DFT results

r²SCAN predicts that Ba2GeSi3O10 (space group #4) has a volume of the unit cell of 494.4 Å³ and a number of formula units Z of 2.

SCAN gives Mg2AsI (space group R3m) a unit cell volume (hexagonal axes) of 380.4 Å³ and a number of formula units Z of 3.

r2SCAN+U predicts that NaCa2Fe2O5 (space group #2) has a unit cell volume of 235.6 Å³, a number of formula units Z of 2 and a volume per atom of 11.78 Å³.

r2SCAN+D3(BJ) gives Ga4AlPAs4 (space group #119) a volume of the unit cell (20 atoms) of 439.3 Å³ and a volume per atom of 21.97 Å³.

MS1 predicts that FrK2H3 (space group #164) has a conventional cell volume of 161.5 Å³ and a number of atoms in the cell of 6.

GGA-PBEsol gives NbNiCo4 (space group F-43m) a unit cell volume (24 atoms) of 275.3 Å³.

GGA-PBEsol predicts that Ni3Pd (space group C2/m) has a volume of the unit cell of 184.4 Å³ and a number of atoms in the cell of 16.

r2SCAN+U gives Mn2VSbO6 (space group P21/c) a unit cell volume of 217.4 Å³, a number of atoms in the cell of 20 and a volume per atom of 10.87 Å³.